First-principles data

With r2SCAN, we obtain for BaSi$_2$Y$_3$ [No. 57] (remark: the magnetic order is undecided) a net magnetic moment of 0.01 μB/formula unit.
With PBE+U, we obtain for MoI$_2$ (molybdenum diiodide) [No. 64] (remark: it relaxed far from the starting structure) a magnetic moment of 0.67 μB per formula unit.
Calculations on Co$_3$CuNi [No. 8] with HSE12s (remark: another spin order may be lower) yield a net magnetisation per formula unit of 7.26 μB.
With PBEsol, we obtain for RhCoNi2Pt2 [Cm] (remark: another spin order may be lower) a total spin moment of 4.83 μB/formula unit.
With BEEF-vdW, we obtain for Cr$_2$GeS$_5$SeV [No. 1] (remark: another spin order may be lower) a net moment per formula unit of 7.39 μB.
With PBE, we obtain for BaCrLa$_2$S$_5$ [No. 140] a total magnetic moment of 0.00 μB/formula unit.
Calculations on CaHgSn [P63mc] with r²SCAN+rVV10 yield a total spin moment of 0.00 μB per formula unit.
Calculations on Au$_5$Ir [No. 12] with r2SCAN (remark: another spin order may be lower) yield a magnetic moment per formula unit of 0.69 μB.
With PBEsol+SOC, we obtain for AsCuMn [No. 129] (remark: not the ground state) a net magnetisation per formula unit of 2.78 μB.
Calculations on CuSiO$_3$ (copper metasilicate) [No. 51] with AM05+SOC (remark: not the ground state) yield a total spin moment of 1.00 μB per formula unit.
With PBE, we obtain for Tl5Hf2F13 [C2/m] a total spin moment of 0.00 μB/formula unit.
With PBEsol+SOC, we obtain for VAu4 [C2/m] a magnetic moment of 0.00 μB/formula unit.
With r2SCAN, we obtain for CoB (cobalt monoboride) [No. 166] a net magnetic moment of 0.00 μB per formula unit.
With r2SCAN, we obtain for Y3RuO7 [Amm2] a net moment per formula unit of 0.00 μB.
Calculations on cubic BaTiO3 [Pm-3m] with r2SCAN yield a magnetic moment of 0.00 μB per formula unit.
Calculations on Mn$_3$Sb$_8$Y$_5$ [No. 166] with HSE06 (remark: another spin order may be lower) yield a magnetic moment per formula unit of 12.22 μB.
Calculations on B$_2$CoRu$_5$Sc$_2$ [No. 127] with r2SCAN yield a total magnetic moment of 0.00 μB/formula unit.
Calculations on ZnSb$_2$O$_6$ (zinc antimonate) [No. 162] with r2SCAN yield a total magnetic moment of 0.00 μB/formula unit.
Calculations on CoF$_7$Na$_2$Zn [No. 74] with r²SCAN+U yield a net magnetic moment of 0.00 μB/formula unit.
With HSE06, we obtain for O$_{12}$Sc$_6$W [No. 148] a net magnetic moment of 0.00 μB per formula unit.
Calculations on O$_{12}$P$_3$TaTi [No. 148] with r2SCAN yield a net moment per formula unit of 0.00 μB.
Calculations on Al$_{17}$N$_3$O$_{21}$ [No. 1] with r2SCAN yield a magnetic moment of 0.00 μB per formula unit.
With r2SCAN, we obtain for NiAs-type ZrTe [P63/mmc] a total magnetic moment of 0.00 μB/formula unit.
Calculations on Ir4B [P63/mmc] with r2SCAN yield a magnetic moment of 0.00 μB per formula unit.
Calculations on BGe$_4$Ni$_{12}$Te$_7$ [No. 160] with r2SCAN yield a total spin moment of 0.00 μB/formula unit.
Calculations on ullmannite-type PdSbS [P213] with r2SCAN yield a magnetic moment of 0.00 μB per formula unit.
Calculations on Al$_2$SrZn$_2$ [No. 139] with r2SCAN yield a net moment of 0.00 μB/formula unit.
With r2SCAN, we obtain for CrP [Pnma] a magnetic moment per formula unit of 0.00 μB.
Calculations on HgGaSbTe [R3m] with r²SCAN+rVV10 yield a total spin moment of 0.00 μB/formula unit.
Calculations on theta-Al2O3 [C2/m] with r2SCAN yield a magnetic moment per formula unit of 0.00 μB.
Calculations on NaMo2O4 [P21/m] with r²SCAN+rVV10 yield a net magnetisation per formula unit of 0.00 μB.
Calculations on LiDySe2 [R-3m] with EV93 (remark: other calculations of this phase find no net moment) yield a magnetic moment per formula unit of 5.00 μB.